Calculated properties

With r2SCAN with spin–orbit coupling, we obtain for LaIr₄B₄ (space group P4₂/n) (remark: The undoped crystal's own electrons and holes change the coefficient by 10 μV/K or more up to 10²¹ per cm³ at 300 K, up to 10²¹ at 600 K and up to 10²¹ at 900 K, and the second set's often at heavier doping and lower temperature too. Those values, of which some even have their sign reversed, hang on the overlap, and on giving electrons and holes the same relaxation time. r2SCAN can close a real gap. HSE06 gives these bands no gap) an undoped thermopower S at 300 K with relaxation time inversely proportional to the DOS of 7 μV/K, an undoped thermopower S at 600 K with relaxation time inversely proportional to the DOS of 11 μV/K and an undoped thermopower S at 900 K with relaxation time inversely proportional to the DOS of 6 μV/K. With HSE06 with spin–orbit coupling, we obtain for sulvanite-type Cu₃TaTe₄ an undoped thermopower S at 900 K with relaxation time inversely proportional to the DOS of 792 μV/K. Calculations on AuAsTe (space group Pca21) with r2SCAN with spin–orbit coupling (remark: The undoped crystal's own electrons and holes change the coefficient by 10 μV/K or more up to 10¹⁸ per cm³ at 600 K and up to 10¹⁹ at 900 K, and the second set's often at heavier doping and lower temperature too. Those values, of which some even have their sign reversed, hang on the gap, and on giving electrons and holes the same relaxation time. r2SCAN usually makes a gap too narrow. HSE06 gives these bands a gap of 0.72 eV) yield an undoped thermopower S at 300 K with relaxation time inversely proportional to the DOS of -560 μV/K, an undoped thermopower S at 600 K with relaxation time inversely proportional to the DOS of -342 μV/K and an undoped thermopower S at 900 K with relaxation time inversely proportional to the DOS of -226 μV/K. Calculations on MgGeSb2 (space group I-42d) with HSE06 with spin–orbit coupling yield an undoped thermopower S at 600 K with relaxation time inversely proportional to the DOS of 190 μV/K and an undoped thermopower S at 900 K with relaxation time inversely proportional to the DOS of 198 μV/K. Calculations on half-Heusler TbNiSb with HSE06 yield an undoped thermopower S at 300 K with relaxation time inversely proportional to the DOS of 676 μV/K, an undoped thermopower S at 600 K with relaxation time inversely proportional to the DOS of 342 μV/K and an undoped thermopower S at 900 K with relaxation time inversely proportional to the DOS of 226 μV/K. With HSE06 with spin–orbit coupling, we obtain for Cu₂CdGeTe₂S₂ (space group Fmm2) an undoped thermopower S at 600 K with relaxation time inversely proportional to the DOS of -544 μV/K and an undoped thermopower S at 900 K with relaxation time inversely proportional to the DOS of -395 μV/K. With HSE06 with spin–orbit coupling, we obtain for RuSbP (space group Pmn2₁) an undoped thermopower S at 300 K with relaxation time inversely proportional to the DOS of -266 μV/K, an undoped thermopower S at 600 K with relaxation time inversely proportional to the DOS of -91 μV/K and an undoped thermopower S at 900 K with relaxation time inversely proportional to the DOS of -76 μV/K. With HSE06 with spin–orbit coupling, we obtain for BaPtAs (space group P213) an undoped thermopower S at 300 K with relaxation time inversely proportional to the DOS of -27 μV/K, an undoped thermopower S at 600 K with relaxation time inversely proportional to the DOS of -28 μV/K and an undoped thermopower S at 900 K with relaxation time inversely proportional to the DOS of -28 μV/K. With r2SCAN with spin–orbit coupling, we obtain for Ir₆Sn₅B₂ (space group P-62m) (remark: The undoped crystal's own electrons and holes change the coefficient by 10 μV/K or more up to 10²¹ per cm³ at 300 K, up to 10²¹ at 600 K and up to 10²¹ at 900 K, and the second set's often at heavier doping and lower temperature too. Those values, of which some even have their sign reversed, hang on the overlap, and on giving electrons and holes the same relaxation time. r2SCAN can close a real gap. HSE06 gives these bands no gap) an undoped thermopower S at 300 K with relaxation time inversely proportional to the DOS of -5 μV/K, an undoped thermopower S at 600 K with relaxation time inversely proportional to the DOS of -2 μV/K and an undoped thermopower S at 900 K with relaxation time inversely proportional to the DOS of 3 μV/K. Calculations on Mg₂ZnP₂ (space group P3m1) with HSE06 with spin–orbit coupling yield an undoped thermopower S at 900 K with relaxation time inversely proportional to the DOS of -396 μV/K. With r2SCAN with spin–orbit coupling, we obtain for SrGa₂Te₄ (space group Cccm) (remark: The undoped crystal's own electrons and holes change the coefficient by 10 μV/K or more up to 10¹⁸ per cm³ at 600 K and up to 10¹⁹ at 900 K, and the second set's often at heavier doping and lower temperature too. Those values, of which some even have their sign reversed, hang on the gap, and on giving electrons and holes the same relaxation time. r2SCAN usually makes a gap too narrow. HSE06 gives these bands a gap of 0.85 eV) an undoped thermopower S at 300 K with relaxation time inversely proportional to the DOS of -831 μV/K, an undoped thermopower S at 600 K with relaxation time inversely proportional to the DOS of -461 μV/K and an undoped thermopower S at 900 K with relaxation time inversely proportional to the DOS of -322 μV/K. Calculations on Y₂MgGe₂ (space group P4/mbm) with r2SCAN with spin–orbit coupling (remark: The undoped crystal's own electrons and holes change the coefficient by 10 μV/K or more up to 10²¹ per cm³ at 300 K, up to 10²¹ at 600 K and up to 10²¹ at 900 K, and the second set's often at heavier doping and lower temperature too. Those values hang on the overlap, and on giving electrons and holes the same relaxation time. r2SCAN can close a real gap. HSE06 gives these bands no gap) yield an undoped thermopower S at 300 K with relaxation time inversely proportional to the DOS of 6 μV/K, an undoped thermopower S at 600 K with relaxation time inversely proportional to the DOS of 9 μV/K and an undoped thermopower S at 900 K with relaxation time inversely proportional to the DOS of 9 μV/K. With HSE06 with spin–orbit coupling, we obtain for Ag₈Te₃Se (space group P1) an undoped thermopower S at 300 K with relaxation time inversely proportional to the DOS of -941 μV/K, an undoped thermopower S at 600 K with relaxation time inversely proportional to the DOS of -482 μV/K and an undoped thermopower S at 900 K with relaxation time inversely proportional to the DOS of -325 μV/K. Calculations on HgCd₃S₄ (space group Pmn2₁) with r2SCAN with spin–orbit coupling yield an undoped thermopower S at 900 K with relaxation time inversely proportional to the DOS of -631 μV/K. With HSE06 with spin–orbit coupling, we obtain for Cu₂ZnGeSe₂S₂ (space group Pmn2₁) an undoped thermopower S at 900 K with relaxation time inversely proportional to the DOS of -788 μV/K. With r2SCAN with spin–orbit coupling, we obtain for Zn2SnSiAs4 (space group I-4) (remark: The undoped crystal's own electrons and holes change the coefficient by 10 μV/K or more up to 10¹⁸ per cm³ at 900 K, and the second set's often at heavier doping and lower temperature too. Those values hang on the gap, and on giving electrons and holes the same relaxation time. r2SCAN usually makes a gap too narrow. HSE06 gives these bands a gap of 1.31 eV) an undoped thermopower S at 600 K with relaxation time inversely proportional to the DOS of -724 μV/K and an undoped thermopower S at 900 K with relaxation time inversely proportional to the DOS of -477 μV/K. With r2SCAN with spin–orbit coupling, we obtain for Ag₂VO₂(PO₄) (space group C2/m) (remark: The holes are so heavy that they may hop rather than move in bands, which the calculation assumes) an undoped thermopower S at 900 K with relaxation time inversely proportional to the DOS of -540 μV/K. With r2SCAN with spin–orbit coupling, we obtain for CdZnSe2 (space group P3m1) an undoped thermopower S at 600 K with relaxation time inversely proportional to the DOS of -971 μV/K and an undoped thermopower S at 900 K with relaxation time inversely proportional to the DOS of -648 μV/K.